Computed values

r2SCAN predicts that Sc2InSe (P63/mmc) has a volume of the conventional unit cell of 180.2 Å³ and a number of formula units Z of 2. PBEsol+D3(BJ) gives SrAu2Ga2 (P4/nmm) a volume of the conventional unit cell of 203.0 Å³ and a number of atoms in the cell of 10. PBEsol gives In2Al2P3As (Pm) a unit cell volume of 187.4 Å³, a number of formula units Z of 1 and a volume per atom of 23.43 Å³. vdW-DF3-opt1 gives CsClF6 (R-3) a unit cell volume (hexagonal axes) of 392.7 Å³ and a number of formula units Z of 3. r2SCAN+rVV10 predicts that Tl5Nb2S4Br9 (Immm) has a cell volume of 1146 Å³ and a number of atoms in the cell of 40. vdW-DF2 gives t-lanthanum orthoniobate a cell volume (Z = 4) of 367.5 Å³ and a volume per atom of 15.31 Å³. r2SCAN gives YSbF6 (Pm) a unit-cell volume of 103.1 Å³, a number of atoms in the cell of 8 and a volume per atom of 12.89 Å³. r2SCAN predicts that half-Heusler MnPdSb has a unit-cell volume of 239.0 Å³ and a number of formula units Z of 4. r2SCAN+rVV10 predicts that YSiI (P-3m1) has a volume of the conventional unit cell of 164.6 Å³ and a number of atoms in the cell of 6. r2SCAN gives Pt8In (I4/mmm) a cell volume of 282.1 Å³ and a number of atoms in the cell of 18. r2SCAN predicts that Fe10GaB3 (Fm-3m) has a cell volume V of 1201 Å³ and a number of atoms in the cell of 112. PBEsol predicts that La2RuAlO6 (P4/mmm) has a volume of the unit cell of 113.9 Å³ and a number of formula units Z of 1. HSE06 gives BaSbO3 (C2/m) a unit-cell volume of 303.2 Å³, a number of atoms in the cell of 20 and a volume per atom of 15.16 Å³. LDA predicts that K2CsSbO4 (I-4) has a cell volume of 328.2 Å³ and a number of formula units Z of 2. r2SCAN predicts that Sr7CaYFe (R-3m) has a cell volume V (hexagonal axes, 60 atoms) of 2920 Å³. r2SCAN+rVV10 gives Cs2Rb2HgSb2 (R-3m) a unit cell volume (hexagonal axes, Z = 3) of 1072 Å³.